{"compound": "BaZnOTe", "space_group": "R3m", "method": "r2SCAN meta-GGA", "volume of the unit cell (hexagonal axes, Z = 3) [Å³]": 312.0}
{"compound": "IrZnGa2", "space_group": "P42/mnm", "method": "r2SCAN meta-GGA", "cell volume [Å³]": 280.6, "number of atoms in the cell": 16, "volume per atom [Å³]": 17.54}
{"compound": "normal spinel ZnFe2O4", "method": "HSE06 hybrid DFT", "unit cell volume (Z = 8) [Å³]": 602.0}
{"compound": "La4O5", "space_group": "P-3m1", "method": "r2SCAN meta-GGA", "volume of the unit cell (Z = 7) [Å³]": 1162}
{"compound": "CsInH4", "space_group": "I-42m", "method": "r2SCAN meta-GGA", "unit cell volume (Z = 2) [Å³]": 297.8}
{"compound": "wurtzite BeTe", "space_group": "P63mc", "method": "DFT (PBE)", "unit cell volume (4 atoms) [Å³]": 90.81, "volume per atom [Å³]": 22.70}
{"compound": "HfSn2Te6", "space_group": "P-3m1", "method": "rev-vdW-DF2", "volume of the conventional unit cell (9 atoms) [Å³]": 293.3}
{"compound": "C", "space_group": "R-3m", "method": "rev-vdW-DF2", "unit cell volume (hexagonal axes, 12 atoms) [Å³]": 107.8}
{"compound": "NaLiPdF6", "space_group": "P312", "method": "SevenNet-0 (machine-learned potential)", "volume of the conventional unit cell [Å³]": 118.7, "number of atoms in the cell": 9, "volume per atom [Å³]": 13.18}
{"compound": "Nb5PdAu4", "space_group": "P4/mmm", "method": "r2SCAN meta-GGA", "conventional cell volume [Å³]": 171.0, "number of atoms in the cell": 10}
{"compound": "Pb3CdSn2Te6", "space_group": "Amm2", "method": "WC", "unit cell volume (24 atoms) [Å³]": 763.5}
{"compound": "Na10TaW2SbS16", "space_group": "I-4", "method": "r2SCAN meta-GGA", "unit cell volume (60 atoms) [Å³]": 1517, "volume per atom [Å³]": 25.28}
{"compound": "ordered Mg0.8Hg0.2S", "space_group": "R3m", "method": "r2SCAN meta-GGA", "unit cell volume (hexagonal axes, 30 atoms) [Å³]": 700.2, "volume per atom [Å³]": 23.34}
{"compound": "NbTiS4", "space_group": "P-1", "method": "r²SCAN+D3(BJ)", "volume of the unit cell [Å³]": 114.6, "number of atoms in the cell": 6}
{"compound": "millerite (NiS)", "method": "r2SCAN meta-GGA", "unit cell volume (hexagonal axes) [Å³]": 249.7, "number of formula units Z": 9}
{"compound": "Ga5AlSb6", "space_group": "P3m1", "method": "PET-OMAD-S+D3(BJ) (machine-learned potential)", "volume of the conventional unit cell (12 atoms) [Å³]": 330.9}